Ta2FeB2 in Cmmm; r²SCAN; magnitude of the Fe spin magnetic moment with spin-orbit coupling: 2.16 μ_B